Cs1 Li1 Rb1 Sb1 (P21/m, monoclinic) was studied in r2SCAN, where its mean high-frequency relative permittivity equals 5.552 and its isotropically averaged refractive index n(λ → ∞) equals 2.356.
CdZn(SCN)4 (I-4) was studied in r2SCAN, where its atomic volume equals 20.1 Å³/atom.